With r2SCAN, we obtain for CsRb₃Zn₂O₃(O₂) in Cm a unit cell volume of 437.6 Å³ and a number of atoms in the cell of 22.
With rVV10, we obtain for C₁₆H₁₀ZnN₄O₂ in P1̄ a unit cell volume of 325.6 Å³ and a number of atoms in the cell of 33.
Calculations on InZr₂Te₄ in P2/m with r2SCAN+rVV10 yield a unit cell volume (7 atoms) of 231.3 Å³.
Calculations on SnGe in Fmmm with PBE yield a unit cell volume of 385.3 Å³ and a number of atoms in the cell of 16.
Calculations on cubic lithium zinc antimonide with r2SCAN yield a unit cell volume of 255.2 Å³, a number of formula units Z of 4 and a volume per atom of 21.27 Å³.
With r2SCAN+rVV10, we obtain for Cs₂SnSb₂ in Ibam a unit cell volume (20 atoms) of 929.2 Å³.
With PBEsol, we obtain for NbGeC₂ in P3m1 a unit cell volume (16 atoms) of 207.4 Å³ and a volume per atom of 12.96 Å³.
With BEEF-vdW, we obtain for TmAu₃ in Pmmn a unit cell volume (8 atoms) of 162.1 Å³ and a volume per atom of 20.26 Å³.